hexagonal ScRhAl intermetallic (P6̄2m) | r2SCAN | formation energy relative to the convex hull: 70 meV per atom | cohesive energy per atom: 5.29 eV atom⁻¹ | electronic density of states at the Fermi level N(EF): 0.60 per eV per atom | Sommerfeld parameter γ from the bare DOS at EF: 4.26 mJ/(mol K²) | density ρ: 5.71 g cm⁻³
monoclinic Ru₅NiSi₆ (ruthenium nickel silicide) (C2/m) | PBEsol+DMFT | electronic specific heat coefficient: 16.30 mJ/(mol K²)
monoclinic YPd₂Sn intermetallic (P2₁/m) | r2SCAN | formation energy relative to the convex hull: 25 meV per atom | cohesive energy per atom: 4.78 eV atom⁻¹ | electronic density of states at the Fermi level N(EF): 0.42 per eV per atom | Sommerfeld parameter γ from the bare DOS at EF: 3.92 mJ/(mol K²) | density ρ: 8.93 g cm⁻³ | energy of formation including the spin-orbit interaction: -0.882 eV atom⁻¹
RuIn2 (P4/mmm) | PBEsol+DMFT | electronic specific heat coefficient: 3.432 mJ/(mol K²)